Calculations on La₂VNiO₆ (R3̄) with HISS (remark: not the ground state) yield a cell volume V (hexagonal axes, Z = 3) of 350.3 Å³. With r²SCAN, we obtain for Ba₄Ca₂HfO₈ (I4/mmm) a unit cell volume of 571.5 Å³ and a number of formula units Z of 2. With r²SCAN, we obtain for CoNiPt₂ (P4/mmm) a conventional cell volume (Z = 1) of 53.24 Å³. Calculations on SnGe₉ (Imm2) with GGA-PBEsol yield a unit cell volume of 478.8 Å³ and a number of formula units Z of 2. With r²SCAN+U, we obtain for Cs₅Co₂F₁₂ (Cmmm) a volume of the unit cell (76 atoms) of 1509 Å³. With r²SCAN+rVV10, we obtain for CsBaSrPt (P3m1) a unit cell volume (Z = 1) of 212.0 Å³. With PET-OMat-S (machine-learned potential), we obtain for Pd₄CoNi (P4/nmm) a unit cell volume of 167.2 Å³, a number of formula units Z of 2 and a volume per atom of 13.93 Å³. Calculations on LaThAl₄ (P6/mmm) with r²SCAN yield a unit cell volume of 146.9 Å³ and a number of formula units Z of 1. Calculations on ZnSnO₂ (P4mm) with rev-vdW-DF2 yield a volume of the conventional unit cell (Z = 1) of 69.04 Å³. Calculations on YBi₃Te₆ (R3̄m) with r²SCAN+rVV10 yield a volume of the conventional unit cell (hexagonal axes, Z = 6) of 2106 Å³. With DFT-LDA, we obtain for ZrTiSe₄ (P4̄m2) a cell volume of 128.5 Å³, a number of formula units Z of 1 and a volume per atom of 21.42 Å³. With GGA-PBE, we obtain for LiHgCl3 (Pm-3m) a volume of the conventional unit cell of 148.5 Å³, a number of formula units Z of 1 and a volume per atom of 29.71 Å³.